DFT results

formula; space group; theory; result
Zn2SnS4; I-42m, No. 121; r2SCAN+rVV10; net moment m per formula unit 0.00 μB
Ba3Ca3GaBi2; P-62m, No. 189; r2SCAN+rVV10; net moment per formula unit 0.96 μB
SrC3; Pnnm, No. 58; r2SCAN+rVV10; net moment m per formula unit 0.00 μB
LaTiN2; P4/nmm, No. 129; PBEsol; magnetic moment 0.00 μB/formula unit